DFT results

SnGe7SeTe7 (Cm) by TASK -> calculated smallest direct gap 0.565 eV
rock-salt ZnO (Fm-3m), +1.5% uniaxial strain along [001], other dimensions held by TASK -> calculated smallest direct gap 3.715 eV [lab value: unstrained ZnO (wurtzite, P63mc): band gap 3.2 eV]
rhombohedral YSc$_2$AlN$_4$ (R$\bar{3}$m, No. 166), (10$\bar{1}$0) in-plane biaxial strain of +1.6%, no out-of-plane cell relaxation by HSE06 -> calculated smallest direct gap 2.326 eV, energy relative to the unstrained cell 9.052 meV/atom, mean in-plane stress, positive in tension 7.730 GPa
monoclinic In$_2$GaTeSe$_2$ (Cm, No. 8), -1% [100] uniaxial strain by HSE06+D3 -> calculated smallest direct gap 1.312 eV
orthorhombic Pb$_3$Hg$_2$S$_4$Te (Imm2, No. 44) by WC -> calculated smallest direct gap 1.061 eV
Sc3AlN4 (I4/mmm), -0.5% biaxial strain in the (001) plane by HSE06 -> calculated smallest direct gap 1.403 eV, energy relative to the unstrained cell 0.805 meV/atom, mean in-plane stress, positive in tension -2.253 GPa
triclinic Sn$_2$Cd$_3$Hg$_3$Se$_2$Te$_6$ (P1, No. 1) by HSE06 -> calculated smallest direct gap 1.148 eV
rock-salt BaS (Fm-3m) by HSE06 -> calculated smallest direct gap 3.271 eV [lab value: smallest direct gap 3.94 eV (NaCl structure, 2 K, at X)]
orthorhombic MgZn$_3$Se$_3$Te (Amm2, No. 38), biaxial ε$_∥$ = +3%, (001) plane by HSE06 -> calculated smallest direct gap 2.152 eV
monoclinic AgCNS, shear strain of +6.75% between the [100] and [010] directions by CAM-B3LYP -> calculated smallest direct gap 6.824 eV
rhombohedral cobalt(III) chloride (CoCl$_3$) (R$\bar{3}$, No. 148) by GW (G0W0 from HSE06) -> calculated smallest direct gap 4.669 eV, median energy of the optical transitions 8.491 eV
monoclinic Sr$_2$Ti$_2$SnO$_8$ (C2/m, No. 12) by HSE06 -> calculated smallest direct gap 4.757 eV
trigonal Be$_3$Zn$_3$S$_4$Te$_2$ (P3m1, No. 156) by HSE06 -> calculated smallest direct gap 2.350 eV, hole mass (harmonic mean over directions) 0.365 m_e
trigonal GeAs$_4$STe$_6$ (P$\bar{3}$m1, No. 164) by LDA (VWN) -> calculated smallest direct gap 0.427 eV
triclinic C$_5$H$_7$N$_{11}$O$_6$ (P$\bar{1}$, No. 2), at p = 1 GPa by r2SCAN+D3(BJ) -> calculated smallest direct gap 1.939 eV
tetragonal Ba$_2$ZnTe$_2$F$_2$ (P$\bar{4}$m2, No. 115) by HSE06 -> calculated smallest direct gap 2.399 eV
tetragonal ordered Ge$_{0.75}$Si$_{0.25}$ (P$\bar{4}$m2, No. 115), -1.5% [001] uniaxial strain by r2SCAN0 -> calculated smallest direct gap 1.788 eV
triclinic C$_{10}$HgMn$_2$O$_{10}$ (P$\bar{1}$, No. 2), biaxial ε$_∥$ = +1.5%, (010) plane by RS-DDH -> calculated smallest direct gap 5.031 eV
cubic Rb$_2$HgSe (Fm$\bar{3}$m, No. 225) by HSE06 -> calculated smallest direct gap 2.664 eV
monoclinic Ca$_2$WSeO$_8$ (P2/c, No. 13), +2.25% axial strain along [100] at fixed cross-section by HSE06 -> calculated smallest direct gap 5.806 eV, energy relative to the unstrained cell 2.356 meV/atom, uniaxial stress, positive in tension 3.001 GPa
monoclinic PbTi$_3$O$_7$ (P2$_1$/m, No. 11), -1.5% [010] uniaxial strain by r2SCAN -> calculated smallest direct gap 2.636 eV
thiourea (CH$_4$N$_2$S) (Pnma, No. 62), at p = 8 GPa by HSE06+D3 -> calculated smallest direct gap 4.119 eV
rhombohedral BiInSe$_3$ (R3m, No. 160) by r2SCAN+rVV10 -> calculated smallest direct gap 1.082 eV
rhombohedral Sn$_2$Ge$_3$SSe$_4$ (R3m, No. 160), (10$\bar{1}$0) in-plane biaxial strain of +2.4%, no out-of-plane cell relaxation by PBEsol -> calculated smallest direct gap 0.253 eV